DFT results

When the cubic Si (110)/cubic AlP (110) heterointerface is calculated with r²SCAN+rVV10 (remark: this method missed its lab check), the conduction offset (film less substrate) is -0.06 eV.